DFT results

Task: estimate the r2SCAN+D3(BJ) result for a freestanding sheet of VTe₅ (Cmcm) (2 layers) (remark: doubtful: the k-mesh, or the interpolation on it, may be too coarse).
Answer: vacuum work function 4.49 eV

Q: What does DFT (r2SCAN) give for Ti9Nb4Al11 (Cmmm)?
A: The calculated energy gap is 0.00 eV.

Task: estimate the DFT (r2SCAN) result for Ru₃Ir (R3̄m).
Answer: calculated density 15.04 g/cm^3, decomposition energy (negative if stable) 44 meV atom⁻¹, cohesive energy (E_coh) 6.52 eV atom⁻¹ and Fermi-level density of states 0.79 per eV per atom

Q: What does r2SCAN+U give for KCrUO₆ (P2₁/c)?
A: The electric field gradient Vzz at K is -1.77 ×10²¹ V/m², the asymmetry parameter η of the K EFG tensor is 0.30, the K quadrupolar coupling constant CQ (absolute value) is 2.58 MHz, the highest zero-field quadrupole resonance frequency of the K nuclei is 1.31 MHz, the electric field gradient Vzz at Cr is 10.5 ×10²¹ V/m² and the asymmetry parameter η of the Cr EFG tensor is 0.09.

Q: What does DFT (r2SCAN) give for Ba₂PdIn₂ (C2/m) (remark: metallic, and in good metals electrons carry most of the heat)?
A: The B/G ratio is 2.77, the longitudinal acoustic velocity is 2.74 km/s, the shear sound velocity is 1.36 km/s, the mean sound velocity vm is 1.52 km/s, the Debye temperature θD is 141 K and the amorphous limit of the lattice thermal conductivity is 0.29 W/(m K).

Task: estimate the DFT (r2SCAN) result for WPd₂Cu (P4/mmm).
Answer: average Bader volume of W 14.2 Å³, average Bader volume of Pd 15.4 Å³ and average Bader volume of Cu 11.5 Å³

Q: What does r2SCAN+rVV10 give for BaSr₂Sb₂ (P3̄m1)?
A: The volume per atom is 42.0 Å³ per atom.

Task: estimate the DFT (r2SCAN) result for Zr₂PdPtAl₂ (P6̄m2) (remark: metallic, and in good metals electrons carry most of the heat).
Answer: carrier thermal conductivity LσT at room temperature calculated with PBEsol 18 W/(m K), B/G ratio 2.96, longitudinal acoustic velocity 4.90 km/s, shear sound velocity 2.36 km/s, mean sound velocity vm 2.66 km/s, Debye temperature θD 306 K and amorphous limit of the lattice thermal conductivity 0.80 W/(m K)